Compound, Space group, Theory, Result
IrPtGa3 intermetallic, P-4c2, r²SCAN, cell volume (Z = 4) 317.2 Å³; volume per atom 15.86 Å³
aluminum phosphide AlP, Pbca, r2SCANh, cell volume 342.9 Å³; number of atoms in the cell 16
hafnium sulfide HfS2, P21/c, r2SCAN+D3(BJ)-ATM, cell volume 239.3 Å³; number of atoms in the cell 12
Hf4Fe3Pt intermetallic, P4/mmm, r²SCAN, cell volume 127.6 Å³; number of formula units Z 1
tungsten cobalt silicide WCo3Si5, I-4m2, PET-MAD-S 1.6 (machine-learned potential), cell volume (18 atoms) 237.2 Å³
Ba6BiSc(BO3)6, R-3, r2SCAN+rVV10, cell volume (hexagonal axes) 1349 Å³; number of formula units Z 3; volume per atom 14.05 Å³
platinum silver antimonide Pt6AgSb, Fm-3m, r²SCAN, cell volume 514.0 Å³; number of atoms in the cell 32
strontium gallium oxide Sr3Ga2O6, P21/c, r2SCAN0, cell volume (Z = 2) 353.5 Å³